Simulation summary

Na3Ca2TaS6 (C2/m); HSE06; theoretical least direct gap: 2.63 eV; theoretical band gap with spin-orbit coupling: 2.32 eV; theoretical least direct gap with spin-orbit coupling: 2.52 eV
CmBO3 (Pnma); HSE06; theoretical least direct gap: 5.83 eV; theoretical band gap with spin-orbit coupling: 5.42 eV
C8H5ClN4 (No. 2); HSE06; theoretical least direct gap: 3.89 eV; theoretical band gap with spin-orbit coupling: 3.89 eV
C13H17NO3 (No. 9); HSE06; theoretical least direct gap: 5.17 eV; theoretical band gap with spin-orbit coupling: 5.17 eV
Y2CdSe4 (No. 36); HSE06; theoretical least direct gap: 2.31 eV; theoretical band gap with spin-orbit coupling: 1.80 eV
Bi4GeTe7 (No. 164), on the r2SCAN+rVV10 structure; r2SCAN0; theoretical least direct gap: 1.61 eV; vs experiment: band gap 0.21 eV (electrical resistivity)
CsNbO(SO4)2 (No. 62); HSE06; theoretical least direct gap: 4.60 eV; theoretical band gap with spin-orbit coupling: 4.59 eV
GaVO2(OH)2 (No. 12); HSE06; theoretical least direct gap: 3.29 eV